Computed values

trigonal VReS3Se (P3m1, trigonal) was studied in vdW-DF2, where its conventional cell volume equals 122.7 Å³ and its number of atoms in the cell equals 6.
Within DFT (LDA), cubic lead fluoride is found to have a conventional cell volume of 196.0 Å³ and a number of atoms in the cell of 12.
tetragonal SrScAlSe4 (P4/nbm, tetragonal) was studied in DFT-PBEsol, where its conventional cell volume equals 383.9 Å³, its number of formula units Z equals 2 and its volume per atom equals 27.42 Å³.
Within DFT-PBE, Ba3PbS2O10 (Cm) is found to have a conventional cell volume (Z = 2) of 584.3 Å³ and a volume per atom of 18.26 Å³.
Within SevenNet-l3i5 (machine-learned potential), tetragonal lithium indium oxide is found to have a conventional cell volume of 182.5 Å³, a number of formula units Z of 4 and a volume per atom of 11.41 Å³.
Within PBE+U, CaCo2O3 (Pmmn) is found to have a conventional cell volume (Z = 2) of 159.0 Å³ and a volume per atom of 13.25 Å³.
monoclinic CN2S2Cl2 (P2_1/m, monoclinic) was studied in r2SCAN+rVV10, where its conventional cell volume equals 257.7 Å³, its number of formula units Z equals 2 and its volume per atom equals 18.41 Å³.
HfZrTi2O8 (Pm) was studied in MACE-MPA-0 (machine-learned potential), where its conventional cell volume equals 134.7 Å³ and its number of atoms in the cell equals 12.
tetragonal NbWPd8 (P4/m, tetragonal) was studied in SCAN, where its conventional cell volume (Z = 1) equals 148.8 Å³.
P8Se3S (Cm) was studied in r2SCAN+D3(BJ), where its conventional cell volume equals 496.3 Å³ and its number of formula units Z equals 2.
Within DFT (LDA), rhombohedral TaV2C2 (R-3m, rhombohedral) is found to have a conventional cell volume (hexagonal axes, Z = 3) of 159.8 Å³ and a volume per atom of 10.65 Å³.
Within DFT-PBE, tetragonal ThNb2Si2C (P4/mmm, tetragonal) is found to have a conventional cell volume (Z = 1) of 103.7 Å³.
Within DFT-r2SCAN, orthorhombic calcium titanate is found to have a conventional cell volume of 222.8 Å³ and a number of atoms in the cell of 20.
SrAl2Si2 (P-3m1) was studied in CHGNet 0.3.0 (machine-learned potential), where its conventional cell volume (Z = 1) equals 114.9 Å³.
Within SevenNet-0 (machine-learned potential), WRh3 (P63/mmc) is found to have a conventional cell volume (8 atoms) of 116.1 Å³.
triclinic TlHfPS5 (P-1, triclinic) was studied in r2SCAN+rVV10, where its conventional cell volume (16 atoms) equals 398.7 Å³ and its volume per atom equals 24.92 Å³.
tetragonal TaPb2CGe2 (I-4m2, tetragonal) was studied in GAM, where its conventional cell volume (Z = 2) equals 297.5 Å³ and its volume per atom equals 24.79 Å³.
VNbAs2Cl2 (P2/m) was studied in SevenNet-l3i5 (machine-learned potential), where its conventional cell volume equals 118.8 Å³ and its number of atoms in the cell equals 6.
PbFCl-type BaFCl was studied in DFT-PBEsol, where its conventional cell volume (6 atoms) equals 135.2 Å³.
tetragonal Mg2SnTe4 (I-42m, tetragonal) was studied in rVV10, where its conventional cell volume equals 510.1 Å³ and its number of atoms in the cell equals 14.
Within HISS, cubic SrCaAuAg (F-43m, cubic) is found to have a conventional cell volume (16 atoms) of 442.8 Å³ and a volume per atom of 27.68 Å³.
tetragonal tristrontium silicate (P4/ncc, tetragonal) was studied in DFT-HSE06, where its conventional cell volume equals 531.7 Å³, its number of formula units Z equals 4 and its volume per atom equals 14.77 Å³.
Within DFT-r2SCAN, monoclinic Sr2Co2ScN3 (P2/m, monoclinic) is found to have a conventional cell volume of 1290 Å³, a number of atoms in the cell of 80 and a volume per atom of 16.12 Å³.
Within r2SCAN+rVV10, Ruddlesden–Popper NaYTiO4 (P-42_1m, tetragonal) is found to have a conventional cell volume (Z = 4) of 346.1 Å³ and a volume per atom of 12.36 Å³.
Within optB88-vdW, Sr3CaZn2 (P4/mmm) is found to have a conventional cell volume (6 atoms) of 198.0 Å³.
Within r2SCANh, monoclinic Na15Ba12RhAs16 (Cm, monoclinic) is found to have a conventional cell volume (Z = 2) of 2448 Å³.
Within SevenNet-0+D3(BJ) (machine-learned potential), BaSrZr2O6 (P4/mmm) is found to have a conventional cell volume of 148.6 Å³ and a number of atoms in the cell of 10.
cubic Zn2C (Fm-3m, cubic) was studied in DFT (LDA), where its conventional cell volume (12 atoms) equals 129.5 Å³.
Within DFT-r2SCAN, Hf2GaN (R-3m) is found to have a conventional cell volume (hexagonal axes, Z = 3) of 183.3 Å³.
Within PET-MAD-S 1.6 (machine-learned potential), RbAuC2 (P4/mmm) is found to have a conventional cell volume of 104.4 Å³ and a number of formula units Z of 1.
Within r2SCAN+rVV10, orthorhombic Sr2BN2Cl (Pnma, orthorhombic) is found to have a conventional cell volume of 472.1 Å³ and a number of formula units Z of 4.
Within GFN1-xTB (tight binding), Ge9Si (R3m) is found to have a conventional cell volume (hexagonal axes) of 723.6 Å³, a number of formula units Z of 3 and a volume per atom of 24.12 Å³.